{"compound": "W2Ni15GaSb2", "space_group": "R-3m", "method": "r2SCAN", "unit cell volume (hexagonal axes, Z = 3) [Å³]": 712.8}
{"compound": "Bi2OF4", "space_group": "Cmcm", "method": "r2SCAN", "volume of the unit cell [Å³]": 414.7, "number of formula units Z": 4}
{"compound": "triclinic Hf1 Pb2 Se6 Ti1", "space_group": "No. 2", "method": "r2SCAN+rVV10+SOC", "volume of the unit cell [Å³]": 264.9, "number of formula units Z": 1}
{"compound": "Ag2MgO4", "space_group": "I41/a", "method": "r2SCAN", "unit-cell volume (Z = 4) [Å³]": 318.9}
{"compound": "orthorhombic Fe1 Mo1 P1", "space_group": "No. 62", "method": "PBEsol", "volume of the unit cell (Z = 4) [Å³]": 141.5, "volume per atom [Å³]": 11.79}
{"compound": "monoclinic Li2 N9 Sc3 Zr5", "space_group": "No. 6", "method": "r2SCAN", "cell volume (Z = 1) [Å³]": 231.6}
{"compound": "TaNbN2", "space_group": "P-6m2", "method": "PET-MAD-S 1.6 (machine-learned potential)", "unit cell volume [Å³]": 42.53, "number of formula units Z": 1}
{"compound": "orthorhombic Ru1 Sc2 Y1", "space_group": "No. 63", "method": "r2SCAN", "volume of the unit cell (16 atoms) [Å³]": 369.9}
{"compound": "rhombohedral B2 F8 Hg3 S2", "space_group": "No. 166", "method": "HSE06+D3", "unit cell volume (hexagonal axes, 45 atoms) [Å³]": 847.3}
{"compound": "tetragonal Co1 Ni1 Sb2", "space_group": "No. 99", "method": "PBE", "unit cell volume (4 atoms) [Å³]": 69.23, "volume per atom [Å³]": 17.31}
{"compound": "tetragonal Pr6 Zn5", "space_group": "No. 139", "method": "r2SCAN", "unit-cell volume [Å³]": 581.7, "number of atoms in the cell": 22, "volume per atom [Å³]": 26.44}
{"compound": "orthorhombic Nb3 Pt2 Ta3", "space_group": "No. 25", "method": "r2SCAN", "volume of the unit cell [Å³]": 138.0, "number of atoms in the cell": 8, "volume per atom [Å³]": 17.25}
{"compound": "trigonal O1 Rb6 Te2", "space_group": "No. 164", "method": "PBEsol", "unit-cell volume (9 atoms) [Å³]": 324.2}
{"compound": "tetragonal Pd1 Pt1 Zn2", "space_group": "No. 123", "method": "r2SCAN", "unit cell volume (Z = 1) [Å³]": 56.08, "volume per atom [Å³]": 14.02}
{"compound": "hexagonal As4 Mo5 Se1", "space_group": "No. 187", "method": "r2SCAN", "unit cell volume [Å³]": 162.7, "number of formula units Z": 1}
{"compound": "zinc-blende HgS", "method": "PET-OMat-S (machine-learned potential)", "unit cell volume (Z = 4) [Å³]": 215.8, "volume per atom [Å³]": 26.98}